Simulation summary

Within r²SCAN, Mg₂PN₃ [#36] is found to have a cell volume V (24 atoms) of 257.8 Å³.
GeSiO₄ [#20] was studied in PBEsol, where its cell volume V equals 351.4 Å³ and its number of atoms in the cell equals 24.
Within PBE0, AlB2-type HfB2 [P6/mmm] is found to have a volume of the conventional unit cell of 29.58 Å³, a number of formula units Z of 1 and a volume per atom of 9.860 Å³.
Within LDA, NbAl [#129] is found to have a volume of the conventional unit cell (4 atoms) of 67.11 Å³.
indium triphosphide [#166] was studied in r2SCAN+rVV10, where its cell volume V (hexagonal axes, 24 atoms) equals 481.0 Å³ and its volume per atom equals 20.04 Å³.
CoAuIn₄ [#166] was studied in MACE-MPA-0 (machine-learned potential), where its unit cell volume (hexagonal axes, 18 atoms) equals 398.1 Å³ and its volume per atom equals 22.11 Å³.
Within r²SCAN, KPF6 [Cmc21] is found to have a unit cell volume of 468.2 Å³ and a number of atoms in the cell of 32.
Within PBEsol, RbZn₂Br₅ [#5] is found to have a cell volume (16 atoms) of 510.7 Å³.